First-principles data

[r2SCAN] monoclinic hafnium(IV) oxide (P2₁/c), Ti_Hf–V_O complex: pairing energy (Ti_Hf⁰ + V_O⁺² → (Ti_Hf–V_O)⁺², isolated defects minus complex) = 0.48 eV, pairing energy (Ti_Hf⁰ + V_O⁺¹ → (Ti_Hf–V_O)⁺¹, isolated defects minus complex) = 0.78 eV, pairing energy (Ti_Hf⁻¹ + V_O⁺¹ → (Ti_Hf–V_O)⁰, isolated defects minus complex) = 0.73 eV, pairing energy (Ti_Hf⁻¹ + V_O⁰ → (Ti_Hf–V_O)⁻¹, isolated defects minus complex) = 0.29 eV, pairing energy (Ti_Hf⁻² + V_O⁰ → (Ti_Hf–V_O)⁻², isolated defects minus complex) = 0.36 eV
[HSE06] TlOsF6 (R-3m): calculated smallest direct band-gap energy E_g,dir = 3.60 eV
[r2SCAN+D3(BJ)-ATM] titanium(IV) oxide-II (Pbcn), point defect Ba_Ti, substitution level 1/16: substitutional energy = 6.70 eV
[r2SCAN] In₂O₃ (diindium trioxide) (P6₃/mmc), P = 4 GPa: lowest q = 0 optical phonon frequency ν_opt (minus sign if imaginary) = 69.20 1/cm
[r2SCAN+rVV10] Cd2TcI8 (C2/m): absolute value of the spin moment μ_S at the Tc site (SOC included) = 2.30 μB
[a photodiode's simulation (drift-diffusion, with HSE06's gap and AMSET on r2SCAN+U's bands)] Cu2CdO4 (I41/a): photodiode 3 dB bandwidth = 0.54 GHz, η × f_3dB = 0.33 GHz, photocurrent density at saturation = 150.9 A/cm², quantum efficiency at a wavelength of 670 nm = 61 %
[r2SCAN+rVV10 shifted to the HSE06 gap] C4H8ClF2NO2 (P21/c): n_∞ = 1.59, ε_∞ = 2.53, RI at 589 nm = 1.60, static electronic birefringence = 0.092, optical birefringence at 589 nm = 0.098, V_d = 63
[r2SCAN] Zn₂Cu₃Sr (Cmcm): unscreened intraband plasma energy = 4.50 eV, minimum unscreened ħω_p over polarizations = 3.40 eV, lowest plasmon frequency = 10.96 eV, −ε′/ε″ (633 nm) = 1.1, α_s (opaque sample) = 28 %, visible light transmission (VLT) through a 10 nm film = 33 %
[r2SCAN] Ga₅CoZr₃ (P-62m): modulus of rigidity (G) = 86.3 GPa, Young's modulus (Y) = 213 GPa, Poisson's ratio (μ) = 0.23, mass per unit volume = 7.56 g/cm^3, bulk modulus B = 132 GPa, universal elastic anisotropy index = 0.37
[r2SCAN] TiNbC2 (P4/mmm), (110) surface, ending in TiNbC2 over TiNbC2: mean in-plane tensile surface stress = 3.7 N/m
[r2SCAN+rVV10 with HSE06 band edges] InBiS₃ (Pnma), point defect V_Bi (remark: further charges may be stable): charge-state transition level (+3/+1) referenced to the VBM = 0.53 eV, charge-state transition level (+3/+1) under the CBM = 1.64 eV, charge-state transition level (+1/-3) referenced to the VBM = 1.27 eV, charge-state transition level (+1/-3) under the CBM = 0.91 eV
[r2SCAN] CoYCa (C2/m): enthalpy of formation = 0.02 eV per atom